Within r2SCAN+rVV10 shifted to the HSE06 gap, Na3TlAt4 (Cmmm) is found to have a direct absorption edge (α = 1 μm⁻¹) of 3.35 eV, a calculated offset of the absorption onset above the band gap of 0.20 eV, a direct absorption edge (α = 10 μm⁻¹) of 3.91 eV, a coefficient of direct absorption for 589 nm light of 0.00 per μm and an ideal PCE at 0.5 μm absorber thickness (direct transitions only) of 1.8 %.
Y3ScO6 (R-3) (+4.5% uniaxial strain along [0001]) was studied in r2SCAN, where its calculated electronic band gap equals 4.92 eV.
Within r2SCAN, TmRu2 (P63/mmc) is found to have a K0 of 188 GPa.
Within DD-r2SCANH, C2H7N3S2 (P-1) is found to have a calculated electronic band gap of 3.32 eV.